First-principles data

Formula & Space group & Method & Result \\
\hline
LuPb & Pm-3m & r2SCAN & unit cell volume (Z = 1) 54.18 Å³ \\
CuAu-I ordered InGaAs2 & P-4m2 & PBE & unit cell volume 106.5 Å³; number of formula units Z 1 \\
BaClBr & Pnma & MS0 & unit cell volume 414.6 Å³; number of formula units Z 4 \\
BaAuZn$_{2}$Sn & I4mm & AM05 & unit cell volume 234.8 Å³; number of formula units Z 2; volume per atom 23.48 Å³ \\